[r²SCAN+rVV10] RbIn (R-3m): conventional cell volume (hexagonal axes, 12 atoms) = 626.6 Å³
[DFT-LDA] GaAl3P3Sb (R3m): conventional cell volume (hexagonal axes) = 525.8 Å³, number of formula units Z = 3, volume per atom = 21.91 Å³
[r²SCAN] CsHg2AlF6 (Pmmm): conventional cell volume (10 atoms) = 168.2 Å³
[PET-OMat-S (machine-learned potential)] Mg2Hg2S3Se (R3m): conventional cell volume (hexagonal axes) = 620.2 Å³, number of formula units Z = 3
[vdW-DF-cx] orthorhombic Ni4B3: conventional cell volume (Z = 4) = 231.6 Å³
[PET-OMat-S (machine-learned potential)] GaAl2AsN2 (P3m1): conventional cell volume = 172.2 Å³, number of formula units Z = 2, volume per atom = 14.35 Å³
[r²SCAN] lithium peroxide (LiO) (P42/mnm): conventional cell volume = 76.84 Å³, number of atoms in the cell = 8
[MS0] D022 titanium trialuminide: conventional cell volume = 126.5 Å³, number of atoms in the cell = 8
[SevenNet-0 (machine-learned potential)] Ca4Ni4Al (C2/m): conventional cell volume = 372.3 Å³, number of formula units Z = 2
[PET-MAD-S 1.6+D3(BJ) (machine-learned potential)] C6H5ClN2 (P-1): conventional cell volume (Z = 2) = 320.4 Å³
[GGA-PBEsol] CuNiZn2 (P4/mmm): conventional cell volume = 47.62 Å³, number of formula units Z = 1
[GGA-PBEsol] Zn2TiTe4 (I-42m): conventional cell volume (14 atoms) = 420.2 Å³
[MACE-MPA-0 (machine-learned potential)] body-centered tetragonal zinc oxide: conventional cell volume (Z = 4) = 104.3 Å³
[PBEsol+D3(BJ)] CsSnSb (P63mc): conventional cell volume = 227.8 Å³, number of atoms in the cell = 6
[r²SCANh] CuAl3As2Se2 (P-4m2): conventional cell volume (8 atoms) = 177.4 Å³, volume per atom = 22.18 Å³
[r²SCAN-L] rhombohedral aluminum carbide (R-3m): conventional cell volume (hexagonal axes, Z = 3) = 239.0 Å³
[r²SCAN] Mg2LaYSc2Pt4 (C222): conventional cell volume (Z = 2) = 426.7 Å³
[r²SCAN+rVV10] Hf2MoIn (Fm-3m): conventional cell volume = 311.8 Å³, number of atoms in the cell = 16
[r²SCAN+rVV10] Ba2SbS3 (Immm): conventional cell volume = 350.4 Å³, number of formula units Z = 2, volume per atom = 29.20 Å³
[BEEF-vdW] Mg3RuPd2InGe2 (Amm2): conventional cell volume = 316.6 Å³, number of atoms in the cell = 18, volume per atom = 17.59 Å³
[r²SCAN] YTiZr (P3m1): conventional cell volume = 71.53 Å³, number of formula units Z = 1
[r²SCAN-L] MgY2HfO6 (R-3): conventional cell volume (hexagonal axes) = 372.7 Å³, number of atoms in the cell = 30
[rev-vdW-DF2] MgTl2C2 (P-3m1): conventional cell volume = 84.89 Å³, number of atoms in the cell = 5, volume per atom = 16.98 Å³
[PET-MAD-S 1.6 (machine-learned potential)] NaHgF3 (R3c): conventional cell volume (hexagonal axes) = 438.7 Å³, number of formula units Z = 6
[PBE+U] CsRb2NiF6 (R-3): conventional cell volume (hexagonal axes) = 608.7 Å³, number of formula units Z = 3
[r²SCAN] RuCo2NiSi8 (P2/m): conventional cell volume (12 atoms) = 158.0 Å³, volume per atom = 13.17 Å³
[r²SCAN] Bi4Se3O4 (Amm2): conventional cell volume = 437.1 Å³, number of formula units Z = 2, volume per atom = 19.87 Å³
[GGA-PBEsol] Fe6GeAs (R-3m): conventional cell volume (hexagonal axes, Z = 3) = 267.4 Å³
[SevenNet-l3i5 (machine-learned potential)] silicon disulfide (SiS2) (P6222): conventional cell volume (Z = 3) = 248.4 Å³
[GGA-PBEsol] half-Heusler NiZnSb: conventional cell volume = 201.0 Å³, number of atoms in the cell = 12
[optPBE-vdW] SrLiSb (P63/mmc): conventional cell volume = 170.4 Å³, number of formula units Z = 2
[PET-MAD-S 1.6 (machine-learned potential)] PbGe2SSeTe (I4mm): conventional cell volume (Z = 2) = 312.6 Å³